Simulation summary

Within r²SCAN+rVV10 with HSE06 band edges, an Ag (110) contact to monolayer Sb$_{2}$Te$_{3}$ (remark: this method failed a lab check: a barrier's change between two contacts, against spectra) is found to have a Φ$_{Bn}$ of -0.310 eV and a Φ$_{Bp}$ of 1.04 eV. cobalt triantimonide (Im$\bar{3}$, cubic) was studied in r²SCAN, where its phonon contribution to the Helmholtz free energy (T = 50 K) equals 29 meV atom⁻¹, its phonon contribution to the Helmholtz free energy (T = 100 K) equals 26 meV atom⁻¹, its phonon contribution to the Helmholtz free energy (T = 200 K) equals 6 meV atom⁻¹, its phonon contribution to the Helmholtz free energy (T = 298 K) equals -24 meV atom⁻¹, its phonon contribution to the Helmholtz free energy (T = 600 K) equals -161 meV atom⁻¹ and its phonon contribution to the Helmholtz free energy (T = 1000 K) equals -401 meV atom⁻¹.